DFT results

compound & space group & method & result \\
\hline
Sn4CdHg3Se8 & No. 160 & BEEF-vdW & unit-cell volume (hexagonal axes) 1673 Å³; number of formula units Z 3; volume per atom 34.86 Å³ \\
YAP (YAlO3) & - & r²SCAN & cell volume V 203.4 Å³; number of formula units Z 4 \\
In2Al3N3P2 & No. 160 & LDA & unit cell volume (hexagonal axes, Z = 3) 466.2 Å³ \\
CaAs2O6 & No. 162 & HSE06 & unit cell volume (Z = 1) 103.2 Å³ \\
Ag2CdGeS2TeSe & No. 1 & LDA & volume of the unit cell (8 atoms) 194.8 Å³; volume per atom 24.35 Å³ \\
Si2CGe & No. 42 & r²SCAN & volume of the conventional unit cell (16 atoms) 261.7 Å³ \\
Hf2WO7 & No. 14 & r2SCAN+rVV10 & unit cell volume 470.8 Å³; number of atoms in the cell 40 \\
MgSiO3 & No. 2 & r²SCAN & cell volume V (Z = 6) 325.8 Å³ \\
Ta2Nb2C3 & No. 139 & PBEsol & conventional cell volume 172.7 Å³; number of formula units Z 2 \\
WFeB & Pnma & PBE & conventional cell volume 125.4 Å³; number of formula units Z 4 \\
MoCr4In & No. 216 & HSE06 & unit cell volume (Z = 4) 315.9 Å³ \\
Cr3O8 & No. 58 & r2SCAN+U & cell volume V (Z = 2) 305.8 Å³ \\
SrBe3O4 & No. 190 & r2SCAN+rVV10 & volume of the unit cell 161.4 Å³; number of formula units Z 2 \\
NaScTe2 & No. 166 & MACE-MPA-0 (machine-learned potential) & unit-cell volume (hexagonal axes) 353.0 Å³; number of atoms in the cell 12 \\
CoNiSi4 & No. 123 & PBEsol & unit cell volume (Z = 1) 75.84 Å³ \\
LiVF3 & No. 163 & r2SCAN+rVV10 & unit-cell volume (20 atoms) 209.6 Å³ \\
Ga6AlSb7 & No. 44 & LDA & unit-cell volume 780.4 Å³; number of formula units Z 2 \\
W12TaMo & No. 2 & SevenNet-l3i5 (machine-learned potential) & volume of the conventional unit cell (Z = 1) 227.6 Å³; volume per atom 16.26 Å³ \\
Rh4Cu2In2BC & No. 139 & PET-OMat-S (machine-learned potential) & unit-cell volume (20 atoms) 273.8 Å³ \\
MnGaSi & No. 139 & r²SCAN & unit cell volume (12 atoms) 158.5 Å³ \\
cubic K2SiF6 & No. 225 & r²SCAN & unit cell volume 511.0 Å³; number of atoms in the cell 36; volume per atom 14.20 Å³ \\
HfZrIr4 & F-43m & optB88-vdW & cell volume V 408.3 Å³; number of formula units Z 4; volume per atom 17.01 Å³ \\
Rb2GaPu3O12 & No. 12 & r2SCAN+U & unit cell volume (36 atoms) 609.8 Å³ \\
ZrS2 & P63mc & r2SCAN+D3(BJ) & unit cell volume 137.8 Å³; number of atoms in the cell 6 \\
CuInUS3 & No. 63 & r2SCAN+rVV10 & conventional cell volume 555.6 Å³; number of atoms in the cell 24 \\
Pb5S4Se & Immm & PBE & cell volume V 553.5 Å³; number of atoms in the cell 20 \\
Ir2ZnAl & No. 123 & r²SCAN & unit cell volume 54.01 Å³; number of formula units Z 1 \\
C7H6FN3O4S2 & No. 1 & r2SCAN+D3(BJ)-ATM & conventional cell volume 254.2 Å³; number of atoms in the cell 23 \\
Ta3Ag & No. 223 & vdW-DF-cx & unit-cell volume 140.2 Å³; number of atoms in the cell 8; volume per atom 17.52 Å³ \\
ZnInO(BO3) & No. 12 & r²SCAN & volume of the conventional unit cell 298.2 Å³; number of atoms in the cell 28 \\
PtZnSi & No. 216 & r2SCAN+rVV10 & unit-cell volume (12 atoms) 193.8 Å³ \\
Li8ZrO6 & R-3 & SevenNet-l3i5+D3(BJ) (machine-learned potential) & cell volume (hexagonal axes) 396.4 Å³; number of atoms in the cell 45 \\